DFT results

Within HSE06, trigonal TlCaNdCl$_6$ in P-31c (remark: 4f levels left out) is found to have a calculated VBM–CBM gap of 5.16 eV.

Within r²SCAN, CdSe in P63/mmc is found to have a calculated VBM–CBM gap of 0.54 eV. Experiment gives CdSe (phase not stated) a band gap of 1.83 eV (single crystal, 80 K, direct).

tetragonal BaFe$_2$P$_4$ in I4/mmm was studied in r²SCAN, where its calculated VBM–CBM gap equals 0.00 eV.

Within HSE06, triclinic Bi$_4$V$_2$O$_{11}$ in P1 is found to have a calculated VBM–CBM gap of 4.09 eV.

Si3GeO8 in P1 was studied in PBEsol, where its calculated VBM–CBM gap equals 4.90 eV.

monoclinic MnV$_5$O$_{12}$ in C2 was studied in r2SCAN+U, where its calculated VBM–CBM gap equals 0.35 eV.

monoclinic AgAtCl$_2$ in C2/m was studied in HSE06, where its calculated VBM–CBM gap equals 1.38 eV.

an orthorhombic ordered Cd$_{0.75}$Hg$_{0.25}$Se(010) slab in Pmc2$_1$ (14.9-Å-thick slab) was studied in r²SCAN, where its calculated VBM–CBM gap equals 1.11 eV.

orthorhombic LiLa$_4$AgO$_8$ in Cmmm was studied in r²SCAN, where its calculated VBM–CBM gap equals 1.13 eV.

tetragonal strontium metatantalate (SrTa$_2$O$_6$) in P4/m was studied in HSE06, where its calculated VBM–CBM gap equals 3.97 eV. As measured, SrTa2O6 (orthorhombic, Pnma) has a band gap of 4.4 eV.

Within vdW-DF-C09, ε-Ag3Sn in Pmmn is found to have a calculated VBM–CBM gap of 0.00 eV. Measurements on Ag3Sn (Pmmn) find a band gap of 0 eV (a metal, no gap).

Within HSE06, Ba2ZrTiN4 in P4mm (+2.4% biaxial strain in the (001) plane, other dimensions held) is found to have a calculated VBM–CBM gap of 1.99 eV.

PbHoInBr6 in P-31c was studied in HSE06 (remark: 4f levels left out), where its calculated VBM–CBM gap equals 3.78 eV.

Au4GeBi in F-43m was studied in r²SCAN, where its calculated VBM–CBM gap equals 0.00 eV.

rhombohedral SrTlSCl in R3m was studied in HSE06, where its calculated VBM–CBM gap equals 3.55 eV.

ScNb4Cu in P4/mmm was studied in HSE06, where its calculated VBM–CBM gap equals 0.00 eV.